According to r²SCAN+rVV10, Pm-3m Ni3Ge(100) on F-43m GaP(100) (remark: this method failed a lab check: work of separation) has a work of separation of 4.13 J/m².
According to r²SCAN+rVV10, the B-type pentoxide-type niobium pentoxide (100)/molybdenum (110) interface (remark: this method failed a lab check: a work of adhesion's change between two substrates) has a work of separation of 2.13 J/m², a work of adhesion (at most twice the metal's surface energy) of 2.13 J/m² and a contact angle of 112 degrees.
According to r²SCAN+rVV10, Fm-3m PaN(111) on P63/mmc TaS2(0001) has a work of separation of 4.08 J/m², a shortest distance across of 2.88 Å and a contact potential of -2.50 eV.
At the r²SCAN+rVV10 level, Fm-3m YSe(100) on P4/mmm TiAlN2(001) [rock salt (100)] shows a work of separation of 1.32 J/m², a shortest distance across of 2.60 Å and a contact potential of 0.96 eV.
At the r²SCAN+rVV10 level, I23 Bi12SiO20(100) on P21 HfZrO4(001) [ferroelectric hafnia (100)] shows a work of separation of 1.43 J/m², a shortest distance across of 2.04 Å and an interface dipole of -1.51 eV.
At the r²SCAN+rVV10 level, Fm-3m CaF2(111) on Pnma SnS(100) shows a work of separation of 0.26 J/m², a shortest distance across of 2.84 Å and an interface dipole of -0.09 eV.
At the r²SCAN+rVV10 level, a P2_1/c Ag2SiS3 (001)/P2_13 RuGe (100) stack shows a work of separation of 1.40 J/m², a shortest distance across of 2.36 Å and an interface dipole of 0.716 eV.
At the r²SCAN+rVV10 level, an I-42d zinc tin phosphide (100)/Fm-3m sodium chloride (100) stack shows a work of separation of 0.212 J/m², a shortest distance across of 2.91 Å and an interface dipole of 0.0999 eV.